Pd7PbP2 (I4/mmm) was studied in AM05 (remark: doubtful), where its DOS within ~0.2 eV of EF equals 0.428 states/eV per atom.

ordered GaAs0.875P0.125 (F-43m) was studied in DFT (r2SCAN), where its one-dimensional r.m.s. amplitude of vibration of gallium atoms at 298 K equals 0.091 angstrom, its one-dimensional r.m.s. amplitude of vibration of arsenic atoms at 298 K equals 0.084 angstrom and its one-dimensional r.m.s. amplitude of vibration of phosphorus atoms at 298 K equals 0.083 angstrom.

An O interstitial in inverse spinel MgGa2O4 (P4122) (growth conditions giving the lowest defect formation energy) was studied in r²SCAN with HSE06 band edges (remark: further charges may be stable), where its energy of formation for net charge +1 with the electron chemical potential at the VBM equals 2.34 eV, its energy of formation for net charge 0 with the electron chemical potential at the VBM equals 3.80 eV, its energy of formation for net charge -1 with the electron chemical potential at the VBM equals 7.84 eV and its energy of formation for net charge -2 with the electron chemical potential at the VBM equals 11.89 eV.

A Li atom occupying a Ga lattice site next to a Be atom occupying a Ga lattice site in beta-Ga2O3 (C2/m) was studied in DFT (r2SCAN), where its association energy for Be(Ga)^{0} + Li(Ga)^{0} ⇌ (Be(Ga)–Li(Ga))^{0} (> 0 is attractive) equals 0.42 eV, its association energy for Be(Ga)^{-1} + Li(Ga)^{0} ⇌ (Be(Ga)–Li(Ga))^{-1} (> 0 is attractive) equals 0.24 eV, its association energy for Be(Ga)^{-1} + Li(Ga)^{-1} ⇌ (Be(Ga)–Li(Ga))^{-2} (> 0 is attractive) equals -0.03 eV and its association energy for Be(Ga)^{-1} + Li(Ga)^{-2} ⇌ (Be(Ga)–Li(Ga))^{-3} (> 0 is attractive) equals -0.71 eV.

Within DFT (r2SCAN), Mo2C (P-31m) is found to have a resistivity temperature coefficient α at 300 K of 0.39 % per K, a 77 K resistivity of 6.6 μΩ·cm, a 8 nm wire resistivity at 300 K along the best of three axes of 59 μΩ·cm, a current-weighted electron mean free path at 300 K of 2.3 nm, a Drude scattering time τ at 300 K of 4.6 fs and an electronic thermal conductivity from the Wiedemann–Franz law at 300 K of 15 W/(m K).

Within DFT (r2SCAN), HfTiZn2 (P4/mmm) is found to have a ħω_p (intraband, unscreened) of 2.25 eV, a smallest eigenvalue of the unscreened plasma frequency tensor of 2.19 eV, a lowest plasmon frequency of 15.60 eV, a localized surface plasmon resonance quality factor −ε1/ε2 at 633 nm of 0.07, a solar absorptance αs (opaque) of 44 % and a T_vis of a 10 nm film of 23 %.

Within r²SCAN+rVV10, SrMg2Sb2 (P-3m1) is found to have a modulus of rigidity (G) of 30 GPa and an E-modulus of 72 GPa.

BaCu3Al2 (Cmcm) was studied in DFT (r2SCAN), where its mean formation energy of a set of vacancies equals 1.22 eV.